Simulation summary

orthorhombic MgSiN2 (Pna21), (100) surface, ending in N over MgSi, N and N
functional: r2SCAN
filled surface-state position with respect to the VB maximum: 0.77 eV
empty surface state depth below E_C: 1.28 eV
direction-averaged surface stress (tensile positive): -0.6 N/m